r2SCAN+U predicts that CrAlF$_{5}$ in C2/m has a total spin moment of 4.00 μB/formula unit.
DFT-HSE06 gives Zn2BeO3 in Imm2 a total spin moment of 0.00 μB/formula unit.
DFT-r2SCAN predicts that BaLiF$_{4}$ in P$\bar{1}$ has a total spin moment of 1.00 μB/formula unit.
GAM gives Hf$_{2}$CuCeN$_{4}$ in Cmcm (remark: another spin order may be lower) a total spin moment of 0.64 μB/formula unit.
DFT-r2SCAN predicts that Ru$_{2}$Ni$_{2}$La$_{2}$PbSrO$_{12}$ in P1 has a total spin moment of 0.00 μB/formula unit.
DFT (LDA) predicts that CrBaF$_{6}$ in R$\bar{3}$m has a total spin moment of 2.0 μB/formula unit.
DFT-r2SCAN gives Ni$_{15}$Mn$_{2}$Y$_{2}$ in R$\bar{3}$m a total spin moment of 14.87 μB/formula unit.
DFT-r2SCAN gives Ir$_{4}$Si$_{3}$Sb in P2$_{1}$/c a total spin moment of 0.00 μB/formula unit.
HSE06+D3 predicts that InHgCuTe$_{3}$ in Cc has a total spin moment of 0.00 μB/formula unit.
PBE+U predicts that MnCa$_{2}$Ge$_{2}$O$_{7}$ in P$\bar{4}$2$_{1}$m has a total spin moment of 0.00 μB/formula unit.
DFT-r2SCAN gives Nb$_{2}$TiC$_{3}$ in P$\bar{3}$m1 a total spin moment of 0.00 μB/formula unit.
MGGAC gives CoPd4Ni2Cu in P4mm (remark: another spin order may be lower) a total spin moment of 4.78 μB/formula unit.